{"formula": "CuCo2O4", "sg": "Imma", "xc": "PBE+U", "unit-cell volume [Å³]": 280.0, "number of atoms in the cell": 28}